Computed values

With DFT-PBEsol, we obtain for AlBGaP3 in #8 a cell volume V of 204.3 Å³, a number of formula units Z of 2 and a volume per atom of 17.02 Å³.

With DFT-HSE06, we obtain for ZrTi2Mo intermetallic in #123 a cell volume of 72.14 Å³ and a number of formula units Z of 1.

Calculations on L11 CoPt with CHGNet 0.3.0 (machine-learned potential) yield a unit cell volume (hexagonal axes) of 81.66 Å³, a number of formula units Z of 3 and a volume per atom of 13.61 Å³.

Calculations on bismuth tin antimonide (Bi2Sn3Sb6) in #160 with DFT-PBEsol yield a volume of the conventional unit cell (hexagonal axes, Z = 3) of 983.5 Å³ and a volume per atom of 29.80 Å³.

Calculations on strontium bismuth antimonide (SrBiSb) in #11 with r2SCAN+rVV10 yield a conventional cell volume (6 atoms) of 197.6 Å³ and a volume per atom of 32.94 Å³.

With DFT-r2SCAN, we obtain for HgBe4S5 in I-4m2 a cell volume of 326.8 Å³ and a number of atoms in the cell of 20.

Calculations on CaCo2SiP in I4mm with HISS yield a cell volume (Z = 2) of 137.5 Å³.

Calculations on ZrTiZn in P4/nmm with r2SCAN-L yield a volume of the unit cell (Z = 2) of 108.8 Å³.

Calculations on As5In6P in #146 with DFT-HSE06 yield a volume of the conventional unit cell (hexagonal axes, Z = 3) of 1006 Å³.

With DFT-PBEsol, we obtain for ZnTeO3 in Pnma a cell volume V of 237.7 Å³ and a number of atoms in the cell of 20.

Calculations on Ge2SSe3Sn2 in #65 with DFT-PBEsol yield a unit cell volume (16 atoms) of 373.8 Å³.

With DFT-PBEsol, we obtain for Nb2V2W3 in Cm a volume of the unit cell (Z = 2) of 215.2 Å³ and a volume per atom of 15.37 Å³.